Calculations on 1T-PdTe2 with r2SCAN+rVV10 yield a vibrational free energy F_vib at T = 50 K of 21 meV/atom, a vibrational free energy F_vib at T = 100 K of 15 meV/atom, a vibrational free energy F_vib at T = 200 K of -12 meV/atom, a vibrational free energy F_vib at T = 298 K of -50 meV/atom, a vibrational free energy F_vib at T = 600 K of -211 meV/atom and a vibrational free energy F_vib at T = 1000 K of -484 meV/atom.
With r2SCAN+rVV10 shifted to the HSE06 gap, we obtain for Tl3ErI6 in #5 (remark: 4f levels left out) a direct optical absorption onset E_onset at 1 μm⁻¹ of 3.76 eV, a calculated blueshift of the absorption onset from the bandgap of 0.52 eV, a direct optical absorption onset E_onset at 10 μm⁻¹ of 3.89 eV, an absorption coefficient at 589 nm from direct transitions of 0.00 per μm and a η_max of an ideal 0.5 μm thick solar cell (direct transitions only) of 0.6 %.
With DFT (PBEsol), we obtain for SnPbSi2O8 in #65 a calculated bandgap energy of 0.9 eV.
Calculations on SrNiAuCd in #160 (ε_biax = +3% in the (11-20) plane) with r2SCAN+SOC yield a density of states within about 0.2 eV of the Fermi energy of 0.448 states/eV per atom and a Fermi velocity averaged over the Fermi surface of 5.302 10⁵ m/s.
With r2SCAN+rVV10 with HSE06 band edges, we obtain for the point defect H_i in Ba4O3 in #215 a number of unpaired electrons per defect of charge +1 of 0.00, a number of unpaired electrons per defect of charge 0 of 1 and a number of unpaired electrons per defect of charge -1 of 0.00.
With DFT (r2SCAN), we obtain for Ti4In3Ga in #123 a single-crystal elastic constant C11 of 197 GPa, a single-crystal elastic constant C12 of 52.2 GPa, a single-crystal elastic constant C13 of 66.5 GPa, a single-crystal elastic constant C33 of 161 GPa, a single-crystal elastic constant C44 of 82.9 GPa and a single-crystal elastic constant C66 of 39.5 GPa.
With B1WC, we obtain for Li3N in #221 a calculated bandgap energy of 1.8 eV. Experimentally, Li3N (P6/mmm) has a band gap of 2.2 eV (300 K).
With DFT (r2SCAN), we obtain for Mg4Ir3Cu in #139 a reflectivity (450 nm) of 56 %, a reflectivity (550 nm) of 63 %, a reflectivity (633 nm) of 66 % and a reflectivity (650 nm) of 68 %.
With HSE06 + SOC, we obtain for holes in Zn2ScSbO6 in #146 a maximum PF/τ at 300 K of 22 ×10¹⁰ W/(m K² s), a maximum PF/τ at 600 K of 35 ×10¹⁰ W/(m K² s) and a maximum PF/τ at 900 K of 37 ×10¹⁰ W/(m K² s).
Calculations on Zr2CTe in #194 with DFT (r2SCAN) yield a bulk modulus K of 142 GPa.
Calculations on Fr4Au4Se3S in Imm2 with DFT (r2SCAN) yield a calculated bandgap energy of 1.9 eV.
With r2SCAN+rVV10, we obtain for CuZn (110)/CoSi2 (111) (fluorite type) a work of separation (WoS) of 2.81 J/m2, an interfacial work of adhesion (bounded above by 2γ of the metal) of 2.81 J/m2, a Young contact angle θY of 42 ° and an equilibrium interfacial distance d0 of 1.87 Å.
Calculations on Sr3Pd4As4 in Pmmm with DFT (r2SCAN) yield a (ρλ)_max (worst transport axis) of 35.5 ×10⁻¹⁶ Ω m².
With DFT (r2SCAN), we obtain for GdZnTl in P63/mmc a partial DOS of Gd 5d states at EF per eV and Gd atom of 0.75, a partial DOS of Gd 4f states at EF per eV and Gd atom of 0.049, a partial DOS of Zn 3d states at EF per eV and Zn atom of 0.011, a partial DOS of Tl 6s states at EF per eV and Tl atom of 0.010 and a partial DOS of Tl 6p states at EF per eV and Tl atom of 0.36.
With DFT (LDA), we obtain for CrIr2 in #69 a calculated bandgap energy of 0.0 eV.
Calculations on NiRhIn2 in #123 with DFT (r2SCAN) yield an occupation n_5p per In atom of 2.2 and a barycentre of the filled part of the In 5p band referenced to the Fermi energy of -4.16 eV.
Calculations on RbAcGeO4 in #11 with r2SCAN + SOC yield a spin-splitting energy ΔE (VB) of 0.00 meV, a valence-band linear Rashba/Dresselhaus spin-splitting coefficient of 0.00 eV Å, a spin-orbit-induced spin splitting in the conduction band of 0.00 meV and a conduction-band spin-splitting coefficient α of 0.00 eV Å.
Calculations on F-43m AlP(110) on I-42d AgAlS2(110), fit 2 with r2SCAN+rVV10 (remark: this method missed its lab check) yield a valence band discontinuity ΔEv (positive if higher in AlP) of 0.05 eV and a conduction band discontinuity ΔEc (positive if higher in AlP) of -0.59 eV.
With r2SCAN+rVV10 with HSE06 band edges, we obtain for P4/mmm Ca3BN3(110) on Pnma BaCu2S2(100) a valence band discontinuity ΔEv (positive if higher in Ca3BN3) of 0.33 eV and a conduction band discontinuity ΔEc (positive if higher in Ca3BN3) of -0.41 eV.
Calculations on Sr3Ni4Ge4 in #217 with DFT (r2SCAN) yield a minimum Ni–Ge interatomic distance of 2.38 Å and a minimum Sr–Ge interatomic distance of 3.07 Å.
With r2SCAN+rVV10, we obtain for the cubic LaRh2 (100)/rhombohedral RbLaO2 (10-14) interface (remark: this method failed a lab check: work of separation) a work of interfacial separation of 1.20 J/m2.
Calculations on Sr3P3N7 in #13 with DFT (r2SCAN) (remark: without LO-TO splitting) yield a maximum zone-center phonon frequency (no LO-TO splitting) of 1104 cm^-1.
Calculations on Sr2CaGaN3 in #123 (applied [110]–[001] shear of +3.6%) with DFT (r2SCAN) (remark: doubtful) yield a lowest zone-centre optic mode frequency (negative when imaginary) of 42.79 cm^-1.
Calculations on C14H8Cl2O2 in #13 with hybrid DFT (HSE06) yield a calculated minimum direct band gap of 3.53 eV and a bandgap calculated with spin–orbit coupling (SOC) of 3.53 eV.
With DFT (r2SCAN), we obtain for YBiMg2O6 in #146 an Y c-axis RMS displacement at 298 K of 0.073 Å, a u_rms,⊥c(Y, 298 K) of 0.068 Å, a Bi c-axis RMS displacement at 298 K of 0.060 Å, a u_rms,⊥c(Bi, 298 K) of 0.056 Å, a Mg c-axis RMS displacement at 298 K of 0.080 Å and a u_rms,⊥c(Mg, 298 K) of 0.073 Å.
With r2SCAN+U, we obtain for CoPt2O6 in P-31m (at 300 K) a κ-weighted median phonon group velocity for transport along the most conductive direction of 2.0 km/s and a median relaxation time of heat-carrying phonons along the highest-κ direction of 23 ps.
With DFT (r2SCAN), we obtain for Lu3Ge2Si2 in #71 a ρ_calc of 8.77 g cm⁻³, an energy relative to the most stable decomposition products of 42 meV/atom, an energy of cohesion of 5.00 eV atom⁻¹ and a DOS at the Fermi level of 0.27 per eV per atom.
Calculations on HfCo4Ge2 in #136 with r2SCAN + SOC yield a spin-only saturation magnetization μ₀M_s of 0.79 T.
Calculations on GaScO3 in #161 with r2SCAN+D3(BJ) yield a calculated direct band gap of 4.841 eV.
Calculations on A15 Mo3Pt in Pm-3n with r2SCAN-L yield a formation energy from the elements of -0.1 eV atom⁻¹.
With r2SCAN+rVV10, we obtain for the point defect Mn_Ca in scheelite CaWO4 (1/8 substitution) a net spin magnetisation per cell of 5 μ_B and a max. atomic spin moment ms of 4.534 μ_B.
With r2SCAN+rVV10, we obtain for Au2VSb in #12 (remark: the magnetic order is undecided) a net magnetization of 0.0 μ_B/atom.